Calculated properties

At the r2SCAN+U level, CdFeO3 (space group Pnma) shows a unit-cell volume (20 atoms) of 212.4 Å³.

According to DFT-r2SCAN, AuNa2AsS4 (space group Pmn21) has a unit-cell volume (16 atoms) of 373.4 Å³ and a volume per atom of 23.34 Å³.

According to HSE06+D3, CsLuMgS3 (space group Cmcm) has a unit-cell volume (24 atoms) of 627.1 Å³.

At the PET-OMat-S (machine-learned potential) level, In8Bi7P (space group F-43m) shows a unit-cell volume of 2463 Å³ and a number of formula units Z of 4.

According to DFT-r2SCAN, BaBi2Sc2Se7 (space group R32) has a unit-cell volume (hexagonal axes, Z = 3) of 1502 Å³.

At the DFT-r2SCAN level, CoFeO(PO4) (space group C2/c) shows a unit-cell volume of 350.4 Å³, a number of atoms in the cell of 32 and a volume per atom of 10.95 Å³.

According to PET-OMat-S (machine-learned potential), Zr3TiGe4Si4 (space group C222) has a unit-cell volume (24 atoms) of 408.5 Å³ and a volume per atom of 17.02 Å³.

At the PET-OMAD-S (machine-learned potential) level, YO2 (space group P-1) shows a unit-cell volume of 118.2 Å³ and a number of atoms in the cell of 9.

According to HISS+SOC, BaPdSi3 (space group I4mm) has a unit-cell volume (Z = 2) of 195.3 Å³.

At the MACE-MPA-0 (machine-learned potential) level, SnMn4Se2Te3 (space group I-4m2) shows a unit-cell volume (20 atoms) of 636.7 Å³ and a volume per atom of 31.84 Å³.

At the DFT-r2SCAN level, Ac4RhIr2 (space group C2/m) shows a unit-cell volume of 443.2 Å³ and a number of atoms in the cell of 14.

According to GFN1-xTB (tight binding), GaAl2P3 (space group Imm2) has a unit-cell volume (Z = 2) of 261.1 Å³.

At the PET-OMat-S (machine-learned potential) level, IrAl5 (space group Pmmm) shows a unit-cell volume (6 atoms) of 91.33 Å³.

According to r2SCAN+U, BaCrSi2O6 (space group P4/mmm) has a unit-cell volume of 290.2 Å³ and a number of atoms in the cell of 20.

According to BEEF-vdW, VWN (space group Imma) has a unit-cell volume (12 atoms) of 137.5 Å³.

According to PET-OMat-S (machine-learned potential), Bi3PS3 (space group P21/m) has a unit-cell volume of 389.2 Å³, a number of atoms in the cell of 14 and a volume per atom of 27.80 Å³.